Calculated properties

[DFT (r2SCAN)] ScHf3Al8 (P3m1): ω_p = 2.74 eV, √⟨v_F²⟩ = 3.54 ×10⁵ m/s, ρ_0 × λ = 24.9 ×10⁻¹⁶ Ω m², ħω_p,min = 2.59 eV, ω_p,max = 2.81 eV, product of bulk resistivity and mean free path (ρ_0λ) along the optimal axis = 23.2 ×10⁻¹⁶ Ω m²